[r²SCAN-L] Mo2WH3 (space group Cmcm): average volume per atom = 8.8 Å³/atom
[hybrid DFT (HSE06)] LiSbS2 (space group Pnma), at 3 GPa: average volume per atom = 20.4 Å³/atom